{"formula": "Cu2ZnSiSe3S", "sg": "Cm", "xc": "AMSET without the carriers' screening of phonons (r2SCAN's bands fitted to HSE06's, with spin-orbit coupling)", "mobility of electrons at 900 K by AMSET [cm²/(V s)]": 95, "peak power factor with electrons at 900 K by AMSET [μW/(cm K²)]": 8.0, "Seebeck coefficient with 10¹⁹ electrons per cm³ at 900 K by AMSET [μV/K]": -235, "peak figure of merit with electrons at 900 K for an assumed lattice": 0.49, "mobility of electrons at 900 K by AMSET along the second-best axis [cm²/(V s)]": 97, "rate at which polar phonons scatter electrons in the pure crystal at 900 K [per ps]": 77.5}